First-principles data

With strained cells' levels (r²SCAN, without spin-orbit coupling), we obtain for Pb$_2$WO$_5$ in C2/m, monoclinic (temperature: 900, bands: hse06, carriers: electrons, doping: 19) an electrons' deformation potential of 1.6 eV.